Simulation summary

| crystal | space group | functional | result |
|---|---|---|---|
| β-Li₃N | P6₃/mmc | r2SCAN | electrons per atom (filled shells, N 2p) 4.9; band centre from the valence band top (filled shells, N 2p) -1.48 eV |
| KSc(SeO4)2 | C2/m | r2SCAN | electrons per atom (filled shells, O 2p) 4.9; band centre from the valence band top (filled shells, O 2p) -2.05 eV |
| monoclinic Ba₆N₃Te | P2₁/m | r²SCAN+rVV10 | electrons per atom (filled shells, Ba 5p) 5.9; band centre from the Fermi level (filled shells, Ba 5p) -13.66 eV; electrons per atom (filled shells, N 2p) 4.7; band centre from the Fermi level (filled shells, N 2p) -1.65 eV; electrons per atom (filled shells, Te 5s) 1.9; band centre from the Fermi level (filled shells, Te 5s) -11.01 eV |
| orthorhombic La₂Ge | Pnma | r2SCAN | electrons per atom (filled shells, La 5d) 2.1; band centre from the Fermi level (filled shells, La 5d) -1.28 eV; electrons per atom (filled shells, La 4f) 0.1; band centre from the Fermi level (filled shells, La 4f) -1.01 eV; electrons per atom (filled shells, Ge 4s) 1.3; band centre from the Fermi level (filled shells, Ge 4s) -7.69 eV |
| monoclinic ZnOsTh₂ | P2₁/m | r2SCAN | electrons per atom (filled shells, Zn 3d) 9.9; band centre from the Fermi level (filled shells, Zn 3d) -7.48 eV |
| orthorhombic Ga₄PdNiSr₂ | Amm2 | r2SCAN | electrons per atom (filled shells, Ga 4p) 2.4; band centre from the Fermi level (filled shells, Ga 4p) -2.72 eV |
| YFe2SiP | I4mm | r2SCAN | electrons per atom (filled shells, P 3p) 3.8; band centre from the Fermi level (filled shells, P 3p) -4.93 eV |
| monoclinic La₆As₂N | P2₁/c | r²SCAN+rVV10 | electrons per atom (filled shells, La 5d) 2.1; band centre from the Fermi level (filled shells, La 5d) -1.65 eV; electrons per atom (filled shells, La 4f) 0.1; band centre from the Fermi level (filled shells, La 4f) -1.69 eV; electrons per atom (filled shells, As 4s) 1.5; band centre from the Fermi level (filled shells, As 4s) -10.62 eV |
| Y3Ga4Ge2 | P-62m | r2SCAN | electrons per atom (filled shells, Y 4d) 2.2; band centre from the Fermi level (filled shells, Y 4d) -2.63 eV; electrons per atom (filled shells, Ga 4s) 1.1; band centre from the Fermi level (filled shells, Ga 4s) -6.64 eV; electrons per atom (filled shells, Ga 4p) 2.0; band centre from the Fermi level (filled shells, Ga 4p) -3.74 eV |
| SnP2N4 | Cmm2 | r2SCAN | electrons per atom (filled shells, N 2p) 4.3; band centre from the valence band top (filled shells, N 2p) -4.07 eV |
| monoclinic Na₂C₆O₆S₂Cl₄·2H₂O | P2₁/c | r²SCAN+rVV10 | electrons per atom (filled shells, H 1s) 0.4; band centre from the valence band top (filled shells, H 1s) -7.41 eV; electrons per atom (filled shells, C 2p) 2.5; band centre from the valence band top (filled shells, C 2p) -5.29 eV; electrons per atom (filled shells, O 2p) 4.9; band centre from the valence band top (filled shells, O 2p) -3.70 eV |
| rhombohedral AgK₆F₁₂ | R-3 | r2SCAN | electrons per atom (filled shells, K 3p) 6.0; band centre from the valence band top (filled shells, K 3p) -10.73 eV; electrons per atom (filled shells, Ag 4d) 8.9; band centre from the valence band top (filled shells, Ag 4d) -3.39 eV; electrons per atom (filled shells, F 2p) 5.6; band centre from the valence band top (filled shells, F 2p) -2.41 eV |
| hexagonal Ir₆YbSi₄ | P-6m2 | r2SCAN | electrons per atom (filled shells, Si 3p) 2.7; band centre from the Fermi level (filled shells, Si 3p) -5.00 eV |
| orthorhombic Pt₂MgCa₂ | Immm | r2SCAN | electrons per atom (filled shells, Pt 5d) 9.4; band centre from the Fermi level (filled shells, Pt 5d) -3.18 eV |
| triclinic V₃Ti₃Li₄Sb₂O₁₆ | P1 | r²SCAN+U | electrons per atom (filled shells, Ti 3d) 1.9; band centre from the valence band top (filled shells, Ti 3d) -4.80 eV; electrons per atom (filled shells, V 3d) 3.1; band centre from the valence band top (filled shells, V 3d) -2.82 eV; electrons per atom (filled shells, Sb 5s) 1.6; band centre from the valence band top (filled shells, Sb 5s) -6.59 eV |
| tetragonal WCs₃F₈ | I-42m | r²SCAN+U | electrons per atom (filled shells, Cs 5p) 6.0; band centre from the valence band top (filled shells, Cs 5p) -7.40 eV; electrons per atom (filled shells, W 5d) 2.9; band centre from the valence band top (filled shells, W 5d) -5.14 eV; electrons per atom (filled shells, F 2p) 5.6; band centre from the valence band top (filled shells, F 2p) -4.14 eV |
| monoclinic IrNiLa | C2/m | r2SCAN | electrons per atom (filled shells, Ir 5d) 8.0; band centre from the Fermi level (filled shells, Ir 5d) -2.65 eV |
| ScCu8 | I4/mmm | r2SCAN | electrons per atom (filled shells, Sc 3d) 2.0; band centre from the Fermi level (filled shells, Sc 3d) -2.90 eV; electrons per atom (filled shells, Cu 3d) 9.8; band centre from the Fermi level (filled shells, Cu 3d) -3.26 eV |
| monoclinic AgSb₂O₆ | C2/m | r2SCAN | electrons per atom (filled shells, Ag 4d) 9.4; band centre from the valence band top (filled shells, Ag 4d) -2.67 eV; electrons per atom (filled shells, Sb 5s) 0.7; band centre from the valence band top (filled shells, Sb 5s) -8.52 eV; electrons per atom (filled shells, Sb 5p) 1.1; band centre from the valence band top (filled shells, Sb 5p) -5.05 eV |
| rhombohedral PbTlTeI | R3m | r²SCAN+rVV10 | electrons per atom (filled shells, Tl 6s) 1.9; band centre from the valence band top (filled shells, Tl 6s) -5.13 eV; electrons per atom (filled shells, Tl 6p) 1.0; electrons per atom (filled shells, Pb 6s) 2.0; band centre from the valence band top (filled shells, Pb 6s) -7.73 eV; electrons per atom (filled shells, Pb 6p) 1.7 |
| La6RuRhIr2 | R3 | r2SCAN | electrons per atom (filled shells, La 5d) 2.1; band centre from the Fermi level (filled shells, La 5d) -2.09 eV; electrons per atom (filled shells, La 4f) 0.2; band centre from the Fermi level (filled shells, La 4f) -1.95 eV; electrons per atom (filled shells, Ru 4d) 7.5; band centre from the Fermi level (filled shells, Ru 4d) -1.73 eV |
| hexagonal InLu₂ | P6₃/mmc | r2SCAN | electrons per atom (filled shells, Lu 5d) 2.1; band centre from the Fermi level (filled shells, Lu 5d) -1.92 eV; electrons per atom (filled shells, Lu 4f) 14; band centre from the Fermi level (filled shells, Lu 4f) -5.41 eV; electrons per atom (filled shells, In 5s) 1.1; band centre from the Fermi level (filled shells, In 5s) -6.10 eV |
| rhombohedral AlAg₄Mg₂Ba | R-3m | r2SCAN | electrons per atom (filled shells, Ba 5p) 6.0; band centre from the Fermi level (filled shells, Ba 5p) -13.94 eV; electrons per atom (filled shells, Ag 4d) 9.9; band centre from the Fermi level (filled shells, Ag 4d) -5.32 eV; electrons per atom (filled shells, Al 3p) 3.1; band centre from the Fermi level (filled shells, Al 3p) -3.30 eV |
| monoclinic SnIn₃S₆ | P2₁/m | r²SCAN+rVV10 | electrons per atom (filled shells, In 5s) 0.9; band centre from the Fermi level (filled shells, In 5s) -6.38 eV; electrons per atom (filled shells, In 5p) 1.5; electrons per atom (filled shells, Sn 5s) 1.6; band centre from the Fermi level (filled shells, Sn 5s) -6.17 eV; electrons per atom (filled shells, Sn 5p) 1.8 |
| ScMnC | C2/m | r2SCAN | electrons per atom (filled shells, Sc 3d) 1.9; band centre from the Fermi level (filled shells, Sc 3d) -2.51 eV; electrons per atom (filled shells, Mn 3d) 5.7; band centre from the Fermi level (filled shells, Mn 3d) -2.68 eV; electrons per atom (filled shells, C 2p) 3.5; band centre from the Fermi level (filled shells, C 2p) -3.92 eV |
| trigonal Zr₃HfC₂Sb₂ | P3m1 | r2SCAN | electrons per atom (filled shells, Hf 5d) 3.0; electrons per atom (filled shells, Zr 4d) 3.0; electrons per atom (filled shells, C 2p) 3.3; band centre from the Fermi level (filled shells, C 2p) -3.42 eV; electrons per atom (filled shells, Sb 5s) 1.6; band centre from the Fermi level (filled shells, Sb 5s) -9.90 eV |
| monoclinic PtRhLa₄ | C2/c | r2SCAN | electrons per atom (filled shells, Pt 5d) 8.8; band centre from the Fermi level (filled shells, Pt 5d) -3.81 eV |
| monoclinic PuCe₂Cs₃Te₆ | C2/m | r²SCAN+rVV10 | electrons per atom (filled shells, Pu 5f) 5.3; band centre from the valence band top (filled shells, Pu 5f) -1.06 eV; electrons per atom (filled shells, Te 5s) 1.7; band centre from the valence band top (filled shells, Te 5s) -10.57 eV; electrons per atom (filled shells, Te 5p) 4.7; band centre from the valence band top (filled shells, Te 5p) -2.03 eV |
| orthorhombic PdNi₂Ge₂ | Immm | r2SCAN | electrons per atom (filled shells, Ge 4p) 2.9; band centre from the Fermi level (filled shells, Ge 4p) -4.42 eV |
| monoclinic CdCaCsI₅ | C2/c | r²SCAN+rVV10 | electrons per atom (filled shells, Cs 5p) 6.0; band centre from the valence band top (filled shells, Cs 5p) -7.05 eV; electrons per atom (filled shells, Cd 4d) 10; band centre from the valence band top (filled shells, Cd 4d) -7.59 eV; electrons per atom (filled shells, I 5p) 5.7; band centre from the valence band top (filled shells, I 5p) -1.06 eV |
| hexagonal SnGaEu | P6₃/mmc | r2SCAN | electrons per atom (filled shells, Ga 4p) 2.0; band centre from the Fermi level (filled shells, Ga 4p) -3.34 eV; electrons per atom (filled shells, Sn 5s) 1.2; band centre from the Fermi level (filled shells, Sn 5s) -7.87 eV; electrons per atom (filled shells, Sn 5p) 2.7; band centre from the Fermi level (filled shells, Sn 5p) -2.76 eV |
| LiBi4Nb3O14 | C2/c | r2SCAN | electrons per atom (filled shells, O 2p) 4.9; band centre from the valence band top (filled shells, O 2p) -2.56 eV |